Calculated properties

K2C2O4·H2O in C2/c by DFT (r2SCAN) => stiffness coefficient c11 34.8 GPa, stiffness coefficient c12 25.2 GPa, stiffness coefficient c13 19.5 GPa, stiffness coefficient c22 39.9 GPa, stiffness coefficient c23 19.1 GPa, stiffness coefficient c33 47.5 GPa
Zr4CoNi3 intermetallic in Pmm2 by DFT (r2SCAN) => stiffness coefficient c11 189 GPa, stiffness coefficient c12 118 GPa, stiffness coefficient c13 100 GPa, stiffness coefficient c22 203 GPa, stiffness coefficient c23 129 GPa, stiffness coefficient c33 206 GPa
IrPt3Si4 (iridium platinum silicide) in Pm by DFT (r2SCAN) => stiffness coefficient c11 343 GPa, stiffness coefficient c12 154 GPa, stiffness coefficient c13 123 GPa, stiffness coefficient c22 285 GPa, stiffness coefficient c23 165 GPa, stiffness coefficient c33 338 GPa
C32H28Co3N6O10 in P-1 by r2SCAN+rVV10 => stiffness coefficient c45 1.5 GPa, stiffness coefficient c46 1.0 GPa, stiffness coefficient c56 1.6 GPa
EuAl2Cl8 (europium aluminum chloride) in P2/c by r2SCAN+rVV10 => stiffness coefficient c11 16.1 GPa, stiffness coefficient c12 5.8 GPa, stiffness coefficient c13 11.7 GPa, stiffness coefficient c22 44.3 GPa, stiffness coefficient c23 14.9 GPa, stiffness coefficient c33 36.2 GPa
Ti5IrZn4 intermetallic in P4/mmm by DFT (r2SCAN) (remark: elastically unstable) => stiffness coefficient c11 132 GPa, stiffness coefficient c12 156 GPa, stiffness coefficient c13 130 GPa, stiffness coefficient c33 162 GPa, stiffness coefficient c44 99.6 GPa, stiffness coefficient c66 106 GPa
low-temperature clinopyroxene LiVSi2O6 by r2SCAN+U => stiffness coefficient c11 223 GPa, stiffness coefficient c12 89.9 GPa, stiffness coefficient c13 52.7 GPa, stiffness coefficient c22 200 GPa, stiffness coefficient c23 45.5 GPa, stiffness coefficient c33 156 GPa
CuTi3S6 (copper titanium sulfide) in R-3 by DFT (r2SCAN) => stiffness coefficient c11 167 GPa, stiffness coefficient c12 40.1 GPa, stiffness coefficient c13 30.9 GPa, stiffness coefficient c33 105 GPa, stiffness coefficient c44 23.7 GPa, stiffness coefficient c14 -0.3 GPa
C6H6ClCuNO3 in P-1 by r2SCAN+rVV10 => stiffness coefficient c45 7.5 GPa, stiffness coefficient c46 -9.6 GPa, stiffness coefficient c56 -1.0 GPa
La6InBi2Te3 (lanthanum indium bismuth telluride) in C2/m by r2SCAN+rVV10 => stiffness coefficient c46 -9.8 GPa
WAs2 in C2/m by DFT (r2SCAN) => stiffness coefficient c11 333 GPa, stiffness coefficient c12 72.4 GPa, stiffness coefficient c13 94.0 GPa, stiffness coefficient c22 243 GPa, stiffness coefficient c23 111 GPa, stiffness coefficient c33 321 GPa
β-rhodium sesquioxide by DFT (r2SCAN) => stiffness coefficient c44 98.0 GPa, stiffness coefficient c55 105 GPa, stiffness coefficient c66 158 GPa
Ca4SbPO in I4mm by DFT (r2SCAN) => stiffness coefficient c11 119 GPa, stiffness coefficient c12 29.7 GPa, stiffness coefficient c13 27.5 GPa, stiffness coefficient c33 95.7 GPa, stiffness coefficient c44 37.0 GPa, stiffness coefficient c66 43.6 GPa
MgNbRu2 intermetallic in Fm-3m by DFT (r2SCAN) => stiffness coefficient c11 328 GPa, stiffness coefficient c12 141 GPa, stiffness coefficient c44 86.6 GPa
samarium(III) telluride in Pnma by r2SCAN+rVV10 => stiffness coefficient c44 35.9 GPa, stiffness coefficient c55 28.3 GPa, stiffness coefficient c66 33.0 GPa
Sr4Te2SeS in P2/m by r2SCAN+rVV10 => stiffness coefficient c11 76.5 GPa, stiffness coefficient c12 21.8 GPa, stiffness coefficient c13 29.1 GPa, stiffness coefficient c22 76.5 GPa, stiffness coefficient c23 29.2 GPa, stiffness coefficient c33 69.5 GPa
Fe10OF19 in Amm2 by r2SCAN+U => stiffness coefficient c11 180 GPa, stiffness coefficient c12 96.7 GPa, stiffness coefficient c13 95.4 GPa, stiffness coefficient c22 196 GPa, stiffness coefficient c23 31.4 GPa, stiffness coefficient c33 207 GPa
C14H9O10S2Yb in P-1 by r2SCAN+rVV10 => stiffness coefficient c24 -10.3 GPa, stiffness coefficient c25 -12.8 GPa, stiffness coefficient c26 12.4 GPa, stiffness coefficient c34 -23.7 GPa, stiffness coefficient c35 -29.6 GPa, stiffness coefficient c36 16.2 GPa
LiB5O7(OH)2 in P2_1/c by DFT (r2SCAN) => stiffness coefficient c11 48.6 GPa, stiffness coefficient c12 27.5 GPa, stiffness coefficient c13 36.7 GPa, stiffness coefficient c22 39.3 GPa, stiffness coefficient c23 5.6 GPa, stiffness coefficient c33 87.1 GPa
Ti5O9 (titanium oxide) in P1 by r2SCAN+U => stiffness coefficient c11 287 GPa, stiffness coefficient c12 147 GPa, stiffness coefficient c13 125 GPa, stiffness coefficient c22 317 GPa, stiffness coefficient c23 129 GPa, stiffness coefficient c33 343 GPa
Sr3Ag2In in P4/mmm by DFT (r2SCAN) => stiffness coefficient c11 47.8 GPa, stiffness coefficient c12 22.2 GPa, stiffness coefficient c13 22.4 GPa, stiffness coefficient c33 49.7 GPa, stiffness coefficient c44 18.7 GPa, stiffness coefficient c66 19.8 GPa
Sc3Zr5 intermetallic in Pmm2 by DFT (r2SCAN) => stiffness coefficient c44 37.0 GPa, stiffness coefficient c55 43.5 GPa, stiffness coefficient c66 36.4 GPa
WPd4 intermetallic in I4/m by DFT (r2SCAN) => stiffness coefficient c16 -27.8 GPa
Bi3ScSe6 (bismuth scandium selenide) in P2_1/m by r2SCAN+rVV10 => stiffness coefficient c46 5.6 GPa